DFT results

According to r²SCAN, Ni3Sc3Y2 [Pbcm, orthorhombic] has a unit cell volume of 649.6 Å³ and a number of formula units Z of 4.
At the MACE-MPA-0 (machine-learned potential) level, Ba2O6SnTi [Pmm2, orthorhombic] shows a cell volume V of 140.0 Å³ and a number of atoms in the cell of 10.
At the r²SCAN level, Ag2ZnGeTe4 [I-42m] shows a unit cell volume (Z = 2) of 489.9 Å³.
According to r2SCAN+D4, Cd4MgO5 [I4/mmm, tetragonal] has a cell volume V (20 atoms) of 246.7 Å³.